{"formula": "YH2(111)/La2O2S(0001) interface", "xc": "r2SCAN+rVV10", "remark": "this method failed a lab check: work of separation", "interfacial work of separation [J m⁻²]": 0.870}
{"formula": "C40-type TaSi2(10−11)/Ru(0001) interface", "xc": "r2SCAN+rVV10", "remark": "this method failed its lab check", "interfacial work of separation [J m⁻²]": 4.59, "work of adhesion Wad (at most 2γ_metal) [J m⁻²]": 4.59, "θc [degrees]": 65}
{"formula": "RuAs2(010)/rhombohedral Al2O3(11-23) interface", "xc": "r2SCAN+rVV10", "interfacial work of separation [J m⁻²]": 0.795, "minimum atom–atom distance between film and substrate [Å]": 1.84, "potential step due to the interface dipole [eV]": 0.143}
{"formula": "I-42d ZnGeP2(110) on P-4m2 Si3Ge(112) [diamond structure (110)]", "xc": "r2SCAN+rVV10", "interfacial work of separation [J m⁻²]": 2.63, "minimum atom–atom distance between film and substrate [Å]": 2.26, "potential step due to the interface dipole [eV]": 0.00506}
{"formula": "R-3m KBiS2(11-20) on P63mc CdSe(10-10)", "xc": "r2SCAN+rVV10", "interfacial work of separation [J m⁻²]": 0.458, "minimum atom–atom distance between film and substrate [Å]": 2.56, "potential step due to the interface dipole [eV]": -1.49}
{"formula": "Na2O(110)/Li2S(110) interface, fit 3", "xc": "r2SCAN+rVV10", "interfacial work of separation [J m⁻²]": 1.30, "minimum atom–atom distance between film and substrate [Å]": 2.16, "potential step due to the interface dipole [eV]": -2.34}
{"formula": "Fm-3m PbF2(110) on Pbcn CaB2O4(001)", "xc": "r2SCAN+rVV10", "interfacial work of separation [J m⁻²]": 0.51, "minimum atom–atom distance between film and substrate [Å]": 2.30, "potential step due to the interface dipole [eV]": -0.36}
{"formula": "Zr2Ni(211)/MnPt(110) interface", "xc": "r2SCAN+rVV10", "interfacial work of separation [J m⁻²]": 4.24, "minimum atom–atom distance between film and substrate [Å]": 2.39, "Φ(Zr2Ni) − Φ(MnPt) [eV]": -0.61}
{"formula": "C2/m MnPS3(001) on F-43m ZnTe(110)", "xc": "r2SCAN+rVV10", "interfacial work of separation [J m⁻²]": 0.18, "minimum atom–atom distance between film and substrate [Å]": 3.68, "potential step due to the interface dipole [eV]": -0.04}
{"formula": "AgAlSe2(103)/CuGaTe2(103) interface", "xc": "r2SCAN+rVV10", "interfacial work of separation [J m⁻²]": 1.34, "d_min across the interface [Å]": 2.45, "interface dipole barrier [eV]": 0.66}
{"formula": "Pm-3m BaMoO3(100) on Fm-3m NaCl(100)", "xc": "r2SCAN+rVV10", "remark": "this method failed a lab check: work of separation", "interfacial work of separation [J m⁻²]": 1.24}
{"formula": "monoclinic MoO2(10-1)/RhTe(10-10) interface", "xc": "r2SCAN+rVV10", "interfacial work of separation [J m⁻²]": 0.320, "minimum atom–atom distance between film and substrate [Å]": 2.63, "Φ(MoO2) − Φ(RhTe) [eV]": -0.0211}
{"formula": "YP(100)/OsAs2(101) interface", "xc": "r2SCAN+rVV10", "remark": "this method failed a lab check: work of separation", "interfacial work of separation [J m⁻²]": 1.53}
{"formula": "Pnma GeS(100) on P4/nmm BiOI(001)", "xc": "r2SCAN+rVV10", "interfacial work of separation [J m⁻²]": 0.259, "minimum atom–atom distance between film and substrate [Å]": 3.53, "potential step due to the interface dipole [eV]": 0.0864}
{"formula": "Os(0001)/MnIr(101) interface", "xc": "r2SCAN+rVV10", "interfacial work of separation [J m⁻²]": 5.90, "minimum atom–atom distance between film and substrate [Å]": 2.66, "Φ(Os) − Φ(MnIr) [eV]": 0.53}
{"formula": "PdCu3(111)/Cr2AlC(0001) interface", "xc": "r2SCAN+rVV10", "interfacial work of separation [J m⁻²]": 4.14, "minimum atom–atom distance between film and substrate [Å]": 2.39, "Φ(PdCu3) − Φ(Cr2AlC) [eV]": 0.24}
{"formula": "monazite-type LaPO4(010)/Cd(0001) interface", "xc": "r2SCAN+rVV10", "remark": "this method failed a lab check: a work of adhesion's change between two substrates", "interfacial work of separation [J m⁻²]": 0.41, "work of adhesion Wad (at most 2γ_metal) [J m⁻²]": 0.41, "θc [degrees]": 97}
{"formula": "Cmcm ZrSi2(010) on Im-3 IrAs3(100)", "xc": "r2SCAN+rVV10", "remark": "this method failed a lab check: work of separation", "interfacial work of separation [J m⁻²]": 2.41}
{"formula": "InGaN2(100) [wurtzite (11-20)]/KTaO3(100) interface", "xc": "r2SCAN+rVV10", "interfacial work of separation [J m⁻²]": 0.846, "minimum atom–atom distance between film and substrate [Å]": 1.98, "potential step due to the interface dipole [eV]": 3.17}
{"formula": "BiOF(001)/BiOCl(001) interface", "xc": "r2SCAN+rVV10", "interfacial work of separation [J m⁻²]": 0.417, "minimum atom–atom distance between film and substrate [Å]": 3.20, "potential step due to the interface dipole [eV]": -0.275}
{"formula": "CdTe(110)/Cu2ZnGeS4(110) interface", "xc": "r2SCAN+rVV10", "interfacial work of separation [J m⁻²]": 0.430, "minimum atom–atom distance between film and substrate [Å]": 2.49, "potential step due to the interface dipole [eV]": -0.296}
{"formula": "NbSe2(0001)/GdSb(100) interface", "xc": "r2SCAN+rVV10", "interfacial work of separation [J m⁻²]": 0.77, "minimum atom–atom distance between film and substrate [Å]": 3.01, "Φ(NbSe2) − Φ(GdSb) [eV]": 1.72}
{"formula": "CuPN2(100)/MgB4(100) interface", "xc": "r2SCAN+rVV10", "interfacial work of separation [J m⁻²]": 2.17, "minimum atom–atom distance between film and substrate [Å]": 1.85}
{"formula": "Fm-3m Ni(111) on P-6m2 MoP(10-11)", "xc": "r2SCAN+rVV10", "interfacial work of separation [J m⁻²]": 4.21, "minimum atom–atom distance between film and substrate [Å]": 2.25, "Φ(Ni) − Φ(MoP) [eV]": 0.60}
{"formula": "Cu3NbSe4(110)/RbCl(100) interface, fit 2", "xc": "r2SCAN+rVV10", "interfacial work of separation [J m⁻²]": 0.491, "minimum atom–atom distance between film and substrate [Å]": 2.22, "potential step due to the interface dipole [eV]": 1.17}
{"formula": "WO3(001)/ZnGa2S4(100) interface", "xc": "r2SCAN+rVV10", "interfacial work of separation [J m⁻²]": 0.164, "minimum atom–atom distance between film and substrate [Å]": 2.96, "potential step due to the interface dipole [eV]": 0.268}
{"formula": "YNi2(111)/PtSn2(111) interface", "xc": "r2SCAN+rVV10", "interfacial work of separation [J m⁻²]": 2.64, "minimum atom–atom distance between film and substrate [Å]": 2.46, "Φ(YNi2) − Φ(PtSn2) [eV]": -0.917}
{"formula": "I4/mmm In(110) on P63/mmc InSe(0001)", "xc": "r2SCAN+rVV10", "remark": "this method failed a lab check: work of separation", "interfacial work of separation [J m⁻²]": 0.321}
{"formula": "GaSe(0001) [P6_3/mmc]/Cs2TeBr6(111) interface", "xc": "r2SCAN+rVV10", "interfacial work of separation [J m⁻²]": 0.234, "minimum atom–atom distance between film and substrate [Å]": 3.85, "potential step due to the interface dipole [eV]": 0.150}
{"formula": "Cr3C(010)/Cu(111) interface", "xc": "r2SCAN+rVV10", "interfacial work of separation [J m⁻²]": 4.50, "minimum atom–atom distance between film and substrate [Å]": 2.41, "Φ(Cr3C) − Φ(Cu) [eV]": -0.246}
{"formula": "Pm-3m HoTl(100) on Pa-3 FeS2(100)", "xc": "r2SCAN+rVV10", "remark": "this method failed a lab check: work of separation", "interfacial work of separation [J m⁻²]": 3.04}
{"formula": "BeSe(110)/rhombohedral Al2O3(01-12) interface", "xc": "r2SCAN+rVV10", "interfacial work of separation [J m⁻²]": 0.532, "minimum atom–atom distance between film and substrate [Å]": 1.61, "potential step due to the interface dipole [eV]": 1.27}